RuMg2Gd2 in I4/mmm was studied in r2SCAN, where its formation energy per atom equals -0.2 eV/atom.

Within rev-vdW-DF2, ordered CdS0.5Se0.5 in P-4m2 (uniaxial [001] strain of +2%) is found to have a calculated minimum direct energy gap of 0.539 eV.